* BaRu6O12 (P4/n): r2SCAN rms displacement at 298 K (Ba, c) 0.112 Å, rms displacement at 298 K (Ba, perpendicular to c) 0.100 Å, rms displacement at 298 K (Ru, c) 0.050 Å, rms displacement at 298 K (Ru, perpendicular to c) 0.063 Å, rms displacement at 298 K (O, c) 0.067 Å, rms displacement at 298 K (O, perpendicular to c) 0.077 Å
* Gd2PdPt3Sn2 (P3m1): r2SCAN calculated band gap with spin-orbit coupling 0.00 eV